First-principles data

When MnCoIrSi [F-43m] (double counting: fixed, kelvin: 1200) is calculated with PBEsol+DMFT at 1200 K with a fixed double counting, the magnetic-ion contribution to the states at the poorer edge of the DMFT gap (0 if there is no gap or a wide band sets it) is 0.0 %.
When NiCoHf [I4mm] is calculated with r2SCAN (remark: the magnetic order is undecided), the max. atomic moment is 1.55 μ_B, the Js is 0.31 T, the magnitude of the spin polarisation of the Fermi-level density of states is 7 % and the energy by which FM order is favored over the best competing order is 0.0 meV per magnetic atom.
When In2Mg [I4/mmm] (temperature: 300) is calculated with PET-OMAD, anharmonic (SCPH) (on a structure that the potential relaxed and DFT didn't), the lowest static phonon frequency in the supercell at 300 K (SCPH, machine-learned potential) is 16 cm⁻¹, the static frequency of the softest cell-doubling mode at 300 K (SCPH, machine-learned potential) is 16 cm⁻¹, the SCPH anharmonicity score at 300 K computed with a machine-learned interatomic potential is 0.39, the vibrational free energy at 300 K from SCPH with a machine-learned potential is -68.3 meV/atom and the onset temperature of phonon stability (SCPH, ML potential) is 0.0 K.
When Fe5Ba4O11 [P1] is calculated with r²SCAN+U, the density is 5.24 g cm⁻³.